Ti<sub>2</sub>Rh (I4/mmm, #139) / r2SCAN meta-GGA / reflectivity (450 nm) 55 % / reflectivity (550 nm) 65 % / reflectivity (633 nm) 60 % / reflectivity (650 nm) 59 %
SrIr<sub>6</sub>In<sub>6</sub> (Immm, #71) / r2SCAN meta-GGA / reflectivity (450 nm) 50 % / reflectivity (550 nm) 58 % / reflectivity (633 nm) 56 % / reflectivity (650 nm) 56 %
Pt<sub>3</sub>Cu<sub>2</sub> (P-3m1, #164) / r2SCAN meta-GGA / reflectivity (450 nm) 61 % / reflectivity (550 nm) 67 % / reflectivity (633 nm) 70 % / reflectivity (650 nm) 71 %
Y<sub>6</sub>Cu<sub>5</sub>Al (Cmmm, #65) / r2SCAN meta-GGA / reflectivity (450 nm) 38 % / reflectivity (550 nm) 43 % / reflectivity (633 nm) 46 % / reflectivity (650 nm) 47 %
La4Cu (I4/m) / r2SCAN meta-GGA / reflectivity (450 nm) 63 % / reflectivity (550 nm) 68 % / reflectivity (633 nm) 67 % / reflectivity (650 nm) 67 %
LaAuZn<sub>2</sub>In (I-4m2, #119) / r2SCAN meta-GGA / reflectivity (450 nm) 37 % / reflectivity (550 nm) 56 % / reflectivity (633 nm) 55 % / reflectivity (650 nm) 54 %
LaRh<sub>2</sub>IrAl<sub>4</sub> (R-3m, #166) / r2SCAN meta-GGA / reflectivity (450 nm) 48 % / reflectivity (550 nm) 48 % / reflectivity (633 nm) 44 % / reflectivity (650 nm) 44 %
Sr2Ru2CP2 (C2/m) / r2SCAN meta-GGA / reflectivity (450 nm) 42 % / reflectivity (550 nm) 38 % / reflectivity (633 nm) 39 % / reflectivity (650 nm) 39 %
Y<sub>2</sub>Rh<sub>5</sub>SiB<sub>2</sub> (P4/mbm, #127) / r2SCAN meta-GGA / reflectivity (450 nm) 44 % / reflectivity (550 nm) 47 % / reflectivity (633 nm) 47 % / reflectivity (650 nm) 48 %
TiTa2Mo6 (P-31m) / r2SCAN meta-GGA / reflectivity (450 nm) 58 % / reflectivity (550 nm) 57 % / reflectivity (633 nm) 60 % / reflectivity (650 nm) 61 %
Rh<sub>6</sub>Zn<sub>5</sub>Ga (Cmmm, #65) / r2SCAN meta-GGA / reflectivity (450 nm) 50 % / reflectivity (550 nm) 48 % / reflectivity (633 nm) 45 % / reflectivity (650 nm) 45 %
CaNiRuGe<sub>2</sub> (I-4m2, #119) / r2SCAN meta-GGA / reflectivity (450 nm) 41 % / reflectivity (550 nm) 44 % / reflectivity (633 nm) 47 % / reflectivity (650 nm) 48 %
Fe<sub>2</sub>Rh<sub>6</sub>B (Fm-3m, #225) / r2SCAN meta-GGA / reflectivity (450 nm) 68 % / reflectivity (550 nm) 71 % / reflectivity (633 nm) 72 % / reflectivity (650 nm) 71 %
Sc<sub>4</sub>HfCu<sub>5</sub> (P4/mmm, #123) / r2SCAN meta-GGA / reflectivity (450 nm) 30 % / reflectivity (550 nm) 40 % / reflectivity (633 nm) 47 % / reflectivity (650 nm) 48 %
La<sub>5</sub>YIn<sub>6</sub> (Immm, #71) / r2SCAN meta-GGA / reflectivity (450 nm) 59 % / reflectivity (550 nm) 61 % / reflectivity (633 nm) 59 % / reflectivity (650 nm) 59 %
LaPdCu<sub>2</sub>Ga<sub>2</sub> (Cmmm, #65) / r2SCAN meta-GGA / reflectivity (450 nm) 45 % / reflectivity (550 nm) 52 % / reflectivity (633 nm) 59 % / reflectivity (650 nm) 59 %
YRh4Ga2Al (R-3m) / r2SCAN meta-GGA / reflectivity (450 nm) 46 % / reflectivity (550 nm) 53 % / reflectivity (633 nm) 52 % / reflectivity (650 nm) 53 %
YZn<sub>3</sub>Si (I4mm, #107) / r2SCAN meta-GGA / reflectivity (450 nm) 53 % / reflectivity (550 nm) 52 % / reflectivity (633 nm) 57 % / reflectivity (650 nm) 57 %
MgZrPtAg (F-43m, #216) / r2SCAN meta-GGA / reflectivity (450 nm) 43 % / reflectivity (550 nm) 47 % / reflectivity (633 nm) 51 % / reflectivity (650 nm) 51 %
La<sub>4</sub>O<sub>3</sub>N (Cmmm, #65) / r2SCAN meta-GGA / reflectivity (450 nm) 4 % / reflectivity (550 nm) 60 % / reflectivity (633 nm) 77 % / reflectivity (650 nm) 80 %
Ca<sub>2</sub>AuAl (P2<sub>1</sub>/m, #11) / r2SCAN meta-GGA / reflectivity (450 nm) 54 % / reflectivity (550 nm) 62 % / reflectivity (633 nm) 70 % / reflectivity (650 nm) 71 %
VOs (Pm-3m, #221) / r2SCAN meta-GGA / reflectivity (450 nm) 54 % / reflectivity (550 nm) 58 % / reflectivity (633 nm) 53 % / reflectivity (650 nm) 54 %
CaCu<sub>3</sub>S<sub>3</sub> (R-3, #148) / r2SCAN meta-GGA / reflectivity (450 nm) 19 % / reflectivity (550 nm) 14 % / reflectivity (633 nm) 14 % / reflectivity (650 nm) 13 %
TaNb<sub>2</sub>Sn (P4/mmm, #123) / r2SCAN meta-GGA / reflectivity (450 nm) 55 % / reflectivity (550 nm) 54 % / reflectivity (633 nm) 55 % / reflectivity (650 nm) 55 %
LaSc<sub>2</sub>Ag<sub>2</sub>In<sub>2</sub> (R-3m, #166) / r2SCAN meta-GGA / reflectivity (450 nm) 47 % / reflectivity (550 nm) 51 % / reflectivity (633 nm) 51 % / reflectivity (650 nm) 51 %
YAgSi (Pnma, #62) / r2SCAN meta-GGA / reflectivity (450 nm) 45 % / reflectivity (550 nm) 53 % / reflectivity (633 nm) 52 % / reflectivity (650 nm) 52 %
ZrTiGe (P-62m, #189) / r2SCAN meta-GGA / reflectivity (450 nm) 40 % / reflectivity (550 nm) 47 % / reflectivity (633 nm) 57 % / reflectivity (650 nm) 58 %
RhTe<sub>5</sub> (Cmmm, #65) / r2SCAN+rVV10 / reflectivity (450 nm) 66 % / reflectivity (550 nm) 70 % / reflectivity (633 nm) 70 % / reflectivity (650 nm) 70 %
Zr<sub>2</sub>Co<sub>3</sub>Ni (R-3m, #166) / r2SCAN meta-GGA / reflectivity (450 nm) 57 % / reflectivity (550 nm) 59 % / reflectivity (633 nm) 62 % / reflectivity (650 nm) 62 %
LaNiAl2 (Cmcm) / r2SCAN meta-GGA / reflectivity (450 nm) 51 % / reflectivity (550 nm) 53 % / reflectivity (633 nm) 56 % / reflectivity (650 nm) 56 %
calcium diantimonide (CaSb<sub>2</sub>) (P2<sub>1</sub>/m, #11) / r2SCAN+rVV10 / reflectivity (450 nm) 54 % / reflectivity (550 nm) 56 % / reflectivity (633 nm) 57 % / reflectivity (650 nm) 57 %
Ba<sub>2</sub>Mg<sub>5</sub>Ag<sub>4</sub> (Fmmm, #69) / r2SCAN meta-GGA / reflectivity (450 nm) 65 % / reflectivity (550 nm) 69 % / reflectivity (633 nm) 71 % / reflectivity (650 nm) 71 %